[HSE06 + spin-orbit coupling] Cu3PS4 (Pmn21), holes: thermopower at 300 K for a doping level of 1e+18 cm⁻³ = 524 μV K⁻¹, thermopower at 300 K for a doping level of 1e+19 cm⁻³ = 329 μV K⁻¹, thermopower at 300 K for a doping level of 1e+20 cm⁻³ = 162 μV K⁻¹, thermopower at 300 K for a doping level of 1e+21 cm⁻³ = 68 μV K⁻¹
[r²SCAN + spin-orbit coupling] AsSeS (P21), electrons (remark: The undoped crystal's own electrons and holes change the coefficient by 10 μV/K or more up to 10¹⁸ per cm³ at 900 K, and the second set's often at heavier doping and lower temperature too. Those values hang on the gap, and on giving electrons and holes the same relaxation time. r2SCAN usually makes a gap too narrow. HSE06 gives these bands a gap of 1.90 eV): thermopower at 300 K for a doping level of 1e+18 cm⁻³ = -583 μV K⁻¹, thermopower at 300 K for a doping level of 1e+19 cm⁻³ = -386 μV K⁻¹, thermopower at 300 K for a doping level of 1e+20 cm⁻³ = -198 μV K⁻¹, thermopower at 300 K for a doping level of 1e+21 cm⁻³ = -54 μV K⁻¹